First-principles data

Task: estimate the r²SCAN result for La2Co2Sn intermetallic [C2/c, No. 15].
Answer: resistivity times mean free path along worst axis 60.5 ×10⁻¹⁶ Ω m²

Q: What does r²SCAN+rVV10 give for Y5Te8 [C2/m]?
A: The states at the Fermi level is 0.41 per eV per atom.

Q: What does r²SCAN give for LaMg2PtIn intermetallic [I4mm, No. 107]?
A: The permittivity at 633 nm (ε1) is -7.9 and the permittivity at 633 nm (ε2) is 14.

Q: What does r²SCAN+rVV10 give for zinc rhenium oxide (ZnRe2O8) [P-3m1, No. 164]?
A: The volume is 15.4 Å³ per atom.